r2SCAN+rVV10 predicts that RbBiMnSe<sub>3</sub> [P2<sub>1</sub>/m] has a field gradient Vzz (Rb) of -1.75 ×10²¹ V/m², a field gradient's asymmetry (Rb) of 0.57, a quadrupole coupling size (Rb) of 5.63 MHz, a highest NQR line (Rb) of 2.97 MHz, a field gradient Vzz (Bi) of -9.86 ×10²¹ V/m² and a field gradient's asymmetry (Bi) of 0.19.

TASK predicts that PtSeS [R3m] has a theoretical excess of the least direct gap over the band gap in TASK of 0.30 eV.

HSE06 + spin-orbit coupling predicts that holes in Ba2LaNbO6 [C2/m] has a highest power factor over relaxation time (300 K) of 24 ×10¹⁰ W/(m K² s), a highest power factor over relaxation time (600 K) of 35 ×10¹⁰ W/(m K² s) and a highest power factor over relaxation time (900 K) of 41 ×10¹⁰ W/(m K² s).

HSE06 hybrid DFT predicts that Ca<sub>2</sub>LaSbO<sub>6</sub> [P2<sub>1</sub>/c] has a theoretical least direct gap of 5.77 eV.